## Nb5Mo4Co (P4/mmm, tetragonal)
BEEF-vdW results
reflectance (589 nm): 60.81 %
refractive index at 589 nm: 3.172
absorption index k at 589 nm: 3.869
refractive index at 193 nm: 0.774
absorption index k at 193 nm: 2.926

## ZnAgGaTe3 (Cm)
PET-MAD-S 1.6 (machine-learned potential) results
G_H: 17.93 GPa
VRH Young's modulus: 47.53 GPa
isotropic Poisson ratio (VRH): 0.325
v_L (polycrystal): 3.469 km s⁻¹
aggregate shear-wave velocity V_S: 1.765 km s⁻¹
Debye characteristic temperature from elastic data: 189.3 K

## IrRhCuSi (F-43m, cubic)
DFT (PBEsol) results
ρ(300 K): 5.7 uOhm cm

## Ba4Sr3Ca2 (C2/m, monoclinic)
r2SCAN meta-GGA results
net magnetization: 0.01 μB per atom

## C5H7Cl2N5 (Pnma, orthorhombic)
r2SCAN+rVV10 results
energy above the hull (EAH): 125 meV atom⁻¹
cohesive energy (E_coh): 4.57 eV atom⁻¹
density: 1.73 g/cm^3

## Y2Cl3 (C2/m, monoclinic), hole carriers
HSE06 with spin–orbit coupling results
remark: The holes are so heavy that they may hop rather than move in bands, which the calculation assumes
thermoelectric power (TEP) at 300 K with doping of 1e+18 per cubic centimetre: 737 μV K⁻¹
thermoelectric power (TEP) at 300 K with doping of 1e+19 per cubic centimetre: 539 μV K⁻¹
thermoelectric power (TEP) at 300 K with doping of 1e+20 per cubic centimetre: 341 μV K⁻¹
thermoelectric power (TEP) at 300 K with doping of 1e+21 per cubic centimetre: 146 μV K⁻¹

## Ba2SrSeO6 (Fm-3m), holes
HSE06 with spin–orbit coupling results
thermoelectric power (TEP) at 300 K with doping of 1e+18 per cubic centimetre: 769 μV K⁻¹
thermoelectric power (TEP) at 300 K with doping of 1e+19 per cubic centimetre: 571 μV K⁻¹
thermoelectric power (TEP) at 300 K with doping of 1e+20 per cubic centimetre: 374 μV K⁻¹
thermoelectric power (TEP) at 300 K with doping of 1e+21 per cubic centimetre: 187 μV K⁻¹

## Hf2ZrAlN (Cmcm, orthorhombic)
r2SCAN meta-GGA results
principal EFG component V_zz at the N site: -0.65 ×10²¹ V/m²
asymmetry parameter of the electric field gradient at N: 0.57
unsigned quadrupole coupling constant (QCC) of N: 0.320 MHz
N NQR frequency ν_NQR (highest line): 0.286 MHz

## Ag2CuAuF6 (P-1, triclinic)
r2SCAN shifted to the HSE06 gap results
computed onset energy in excess of the band gap E_g: 0.06 eV
direct absorption onset at α = 10 μm⁻¹: 2.64 eV
α at 589 nm (direct transitions only): 0.00 per μm
theoretical maximum power conversion efficiency of a 0.5 μm thick solar cell from direct absorption: 9.9 %

## orthorhombic MoP2(010) grown on tetragonal GdVO4(110)
r2SCAN+rVV10 results
shortest interatomic distance across the interface: 1.66 Å
interface dipole (ID): 0.211 eV

## BaInAl (C2/m, monoclinic)
r2SCAN meta-GGA results
5p-projected electron count per Ba site in the occupied bands: 5.9
normalized first moment of the occupied Ba 5p projected density of states about E_F: -14.19 eV
5s-projected electron count per In site in the occupied bands: 1.2
normalized first moment of the occupied In 5s projected density of states about E_F: -5.78 eV
5p-projected electron count per In site in the occupied bands: 2.5
normalized first moment of the occupied In 5p projected density of states about E_F: -2.36 eV

## Ca2LaRhPt2Pb3 (Amm2, orthorhombic)
r2SCAN meta-GGA results
absorption cross section per particle volume (C_abs/V) for a small sphere immersed in water, 400 to 700 nm: 15 μm²/μm³
absorption cross section per particle volume (C_abs/V) for a small sphere immersed in water, 700 to 1350 nm: 5.1 μm²/μm³

## Mg(NH3)2Cl2 (C2/m, monoclinic), substitutional Mn impurity at the Mg site, equilibrated with the crystal's decomposition phases
r2SCAN+rVV10 with HSE06 band edges results
remark: The perfect crystal gains by a distortion that a defect or a carrier set off in another calculation, so it is probably unstable at 0 K, and these numbers are for the undistorted form
formation energy in the +2 charge state with the Fermi level at the valence band maximum: -2.09 eV
formation energy in the +1 charge state with the Fermi level at the valence band maximum: -1.92 eV
formation energy in the -1 charge state with the Fermi level at the valence band maximum: 6.67 eV

## NiPu2ZrS5 (Cmc2_1, orthorhombic)
HSE06 hybrid DFT results
computed lowest direct bandgap: 0.37 eV

## LiMgZnNb4N7 (R3m, rhombohedral)
r2SCAN meta-GGA results
E_form: -1.00 eV atom⁻¹

## C6H8N2O2 (P21/c)
r2SCAN+rVV10 results
energy above the hull (EAH): 370 meV atom⁻¹
cohesive energy (E_coh): 4.57 eV atom⁻¹
density: 1.56 g/cm^3

## Sc5CoNi2In2 (P4/mbm)
r2SCAN meta-GGA results
average partial charge on scandium by Bader partitioning: 1.39 e
average partial charge on cobalt by Bader partitioning: -2.06 e
average partial charge on nickel by Bader partitioning: -1.58 e
average partial charge on indium by Bader partitioning: -0.86 e

## La4InSnGe4 (P4/m, tetragonal)
WC results
computed bandgap: 0.00 eV

## Ta2Co on O-terminated diamond(001)
r2SCAN meta-GGA results
areal energy density of the interface: -3.55 J/m^2

## C7H8N2S (P2_1/c, monoclinic)
r2SCAN+rVV10 results
2p-projected electron count per C site in the occupied bands: 2.7
mean energy of the filled carbon 2p states measured from the valence band edge: -4.86 eV
1s-projected electron count per H site in the occupied bands: 0.6
mean energy of the filled hydrogen 1s states measured from the valence band edge: -6.45 eV
2p-projected electron count per N site in the occupied bands: 3.9
mean energy of the filled nitrogen 2p states measured from the valence band edge: -5.93 eV

## K2CdPu3O12 (P-1, triclinic)
r2SCAN+U results
net magnetization: 0.11 μB per atom

## VIrGe (F-43m), at 600 K
r2SCAN meta-GGA results
κ_ph: 16 W m⁻¹ K⁻¹
κ_lat without phonon-isotope scattering: 16 W m⁻¹ K⁻¹
κ_lat (grain size 100 nm): 9.1 W m⁻¹ K⁻¹
thermal diffusivity α (lattice only): 6.3 mm²/s
heat capacity at constant volume (C_v): 2.50 MJ/(m³ K)
anharmonic phonon line width in % of frequency (heat-capacity-weighted average): 0.74

## O0.6364La0.1818Hf0.1818 glass, vacant O site, site mean, ε_F = ε_VBM, chemical potential taken from the total energy of the O2 molecule
HSE06 hybrid DFT results
remark: this method failed its lab check; a learned potential made the glass
formation energy for q = +2: -1.58 eV
formation energy for q = +1: 2.19 eV
formation energy for q = 0: 6.28 eV
formation energy for q = -1: 10.88 eV
formation energy for q = -2: 15.66 eV

## Sr2Cu3As4 (P-4m2, tetragonal)
r2SCAN meta-GGA results
resistivity × MFP, worst axis: 57.1 ×10⁻¹⁶ Ω m²

## ZrRuB4 (Pbam, orthorhombic), Ru-99 Moessbauer spectrometry
r2SCAN meta-GGA results
Ru isomer shift δ (vs. Ru metal): -0.27 mm/s
quadrupole coupling eQV_zz at the Ru site: 0.07 mm/s
principal EFG component V_zz at the Ru site: 0.85 ×10²¹ V/m²
asymmetry parameter of the electric field gradient at Ru: 0.22

## EuAl2S4 (Cccm)
HSE06 hybrid DFT results
computed band gap with SOC: 2.91 eV

## YNi/InGaP2(110) contact
r2SCAN with HSE06 band edges results
remark: this method failed its lab check
barrier height Φ_Bn: 0.65 eV
barrier height Φ_Bp: 1.08 eV

## CoRh2Zn (P4/mmm, tetragonal)
r2SCAN meta-GGA results
cell volume per atom: 13.2 Å^3/atom

## C20H20Cl4CuN14 (P-1, triclinic)
r2SCAN+rVV10 results
E_form: 0.02 eV atom⁻¹

## Ca2PbCuF8 (P-1)
r2SCAN+U results
principal EFG component V_zz at the Ca site: -1.53 ×10²¹ V/m²
asymmetry parameter of the electric field gradient at Ca: 0.65
unsigned quadrupole coupling constant (QCC) of Ca: 1.50 MHz
Ca NQR frequency ν_NQR (highest line): 0.308 MHz
principal EFG component V_zz at the Pb site: 10.6 ×10²¹ V/m²
asymmetry parameter of the electric field gradient at Pb: 0.93

## Sb2S3 (C2/m, monoclinic)
r2SCAN+rVV10 results
ΔE(VB1–VB2): 0.18 eV

## Rh8Zn6Te (P4/mmm, tetragonal)
r2SCAN meta-GGA results
B_0: 188 GPa